Simulation summary

PET-MAD-S 1.6+D3(BJ) (machine-learned potential) predicts that orthorhombic I [Cmce] has a volume of the unit cell of 323.2 Å³, a number of atoms in the cell of 8 and a volume per atom of 40.40 Å³.